## In$_5$Zn$_3$Ca$_2$ [Ibam]
DFT-r2SCAN results
DOS(E$_F$): 0.28 per eV per atom

## Lu$_{0.375}$Bi$_{0.625}$VO$_4$ [I4$_1$/amd], random substitutional alloy
DFT-r2SCAN results
average nearest-neighbor distance d(Lu–O): 2.35 Å
average nearest-neighbor distance d(Bi–O): 2.43 Å

## LuBi2O4Cl [P4/mmm]
DFT-r2SCAN results
average partial charge on lutetium by Bader partitioning: 2.27 e
average partial charge on bismuth by Bader partitioning: 1.89 e
average partial charge on oxygen by Bader partitioning: -1.32 e
average partial charge on chlorine by Bader partitioning: -0.78 e

## RbNa$_2$Mn$_3$P$_4$O$_{14}$Cl [C2/c]
r2SCAN+U shifted to the HSE06 gap results
photon energy at which the direct absorption coefficient reaches 1 μm⁻¹: 6.07 eV
theoretical absorption onset relative to the band gap: 0.91 eV
photon energy at which the direct absorption coefficient reaches 10 μm⁻¹: 7.11 eV
α$_{dir}$(589 nm): 0.00 per μm
limiting efficiency of a 0.5-micrometre-thick solar cell based on the direct absorption spectrum: 0.0 %

## Pd$_2$Ca$_3$Sr [C2/m]
r2SCAN+rVV10 results
volume: 31.6 Å³/atom

## C-type lanthana, molybdenum incorporated on the lanthanum sublattice (site 1 of 2), 1 in 16
HISS results
theoretical energy gap between occupied and unoccupied states: 3.092 eV
total spin magnetic moment of the cell: 3 μB
largest single-site spin moment (m$_{max}$): 2.139 μB

## BiYO$_3$ [C2/c], germanium incorporated on the bismuth sublattice, 1 in 8
r2SCAN+rVV10 results
total spin magnetic moment of the cell: 1 μB
largest single-site spin moment (m$_{max}$): 0.143 μB

## Al$_3$MnMg$_2$S$_8$ [R$\bar{3}$m]
r2SCAN+SOC results
magnetic anisotropy constant K: -0.0087 MJ/m³
E$_{MAE}$: -0.014 meV per magnetic atom
spin magnetization: 0.18 T

## Cd$_3$MgTe$_4$ [P$\bar{4}$m2]
PET-OMat-S (machine-learned potential) results
isotropic shear modulus μ (Hill approximation): 12.70 GPa
Hill Young's modulus E$_H$: 33.96 GPa
elastic stiffness c11: 55.92 GPa
elastic stiffness c12: 19.38 GPa
elastic stiffness c13: 29.43 GPa
elastic stiffness c33: 44.01 GPa

## Ru$_3$LiO$_8$ [P2$_1$/c]
DFT-r2SCAN results
largest magnetic moment from the spin density integrated over an atomic sphere: 1.18 μB
altermagnetic stabilisation energy, min E$_{other}$ − min E$_{AM}$: -80 meV per magnetic atom

## RhRuBaP$_2$ [I$\bar{4}$m2]
DFT-r2SCAN results
ρ × λ (worst axis): 60.8 ×10⁻¹⁶ Ω m²

## AuPd$_3$ [I4/mmm], -1.5% biaxial strain in the (100) plane
PBEsol+DMFT results
largest long-lived d-shell local moment in the paramagnetic state: 0.110 μB
max. d-shell μ$_{inst}$: 0.693 μB
quasiparticle mass enhancement: 1.195

## AgPtLaCa [Amm2]
DFT-r2SCAN results
number of 5d electrons per lanthanum atom in filled states: 2.3
barycentre of the filled part of the La 5d band referenced to the Fermi energy: -2.40 eV
number of 4f electrons per lanthanum atom in filled states: 0.2
barycentre of the filled part of the La 4f band referenced to the Fermi energy: -2.20 eV
number of 5d electrons per platinum atom in filled states: 9.1
barycentre of the filled part of the Pt 5d band referenced to the Fermi energy: -3.20 eV

## TiPd6Au [P4/mmm]
DFT-r2SCAN results
ρ × λ (worst axis): 12.3 ×10⁻¹⁶ Ω m²

## IrRuTiSc [F$\bar{4}$3m]
DFT-r2SCAN results
interband part of Im ε(ω) at a photon energy of 3 eV: 20
interband part of Im ε(ω) at a photon energy of 5 eV: 17

## fluorite-type americium dioxide, +1.5% biaxial strain in the (001) plane
DFT-r2SCAN results
net magnetization: 1.67 μB/atom

## ZnBa$_2$O$_3$ [C2/c], at 300 K
DFT-r2SCAN results
percentage ratio of third-order to harmonic forces under classical thermal sampling: 22
four-phonon percentage of the total scattering rate of heat-carrying phonons: 9
percentage contribution of tunneling to thermal conductivity: 21

## Ag$_2$YSbS$_4$ [P2/m]
r2SCAN+SOC results
remark: The undoped crystal's own electrons and holes change the coefficient by 10 μV/K or more up to 10¹⁸ per cm³ at 600 K and up to 10¹⁹ at 900 K, and the second set's often at heavier doping and lower temperature too. Those values hang on the gap, and on giving electrons and holes the same relaxation time. r2SCAN usually makes a gap too narrow. HSE06 gives these bands a gap of 0.79 eV
thermopower S (undoped, T = 300 K): 51 μV K⁻¹
thermopower S (undoped, T = 600 K): 27 μV K⁻¹
thermopower S (undoped, T = 900 K): 7 μV K⁻¹

## mitrofanovite Pt$_3$Te$_4$, at 600 K
r2SCAN+rVV10 results
remark: metallic, and in good metals electrons carry most of the heat; by r2SCAN, their part is 39 W/(m K) at 300 K; the lattice part leaves out scattering by electrons, so may be too high
phonon thermal conductivity along the a axis: 6.7 W/(m·K)
lattice thermal conductivity along [010]: 6.7 W/(m·K)
lattice part of the thermal conductivity along c: 0.87 W/(m·K)

## Cs$_2$GeSe$_2$S [C2/m]
r2SCAN+rVV10 results
average partial charge on cesium by Bader partitioning: 0.81 e
average partial charge on germanium by Bader partitioning: 1.19 e
average partial charge on selenium by Bader partitioning: -0.93 e
average partial charge on sulfur by Bader partitioning: -0.94 e

## Ni$_4$PdPt$_3$ [P4mm]
DFT-HSE06 results
net magnetization: 0.65 μB/atom

## Cr$_3$V$_3$Si$_2$ [R32]
DFT-r2SCAN results
electric field gradient V$_{zz}$ at V: 1.82 ×10²¹ V/m²
EFG asymmetry (V): 0.04
magnitude of e²qQ/h at the V site: 2.29 MHz
highest nuclear quadrupole resonance frequency of vanadium: 0.491 MHz
electric field gradient V$_{zz}$ at Cr: 2.13 ×10²¹ V/m²
EFG asymmetry (Cr): 0.00

## Cs5AuO2Se [P4/mmm]
DFT-HSE06 results
heat of formation: -1.03 eV per atom

## TaSb [P213]
PET-OMat-S (machine-learned potential) results
volume: 20.2 Å³/atom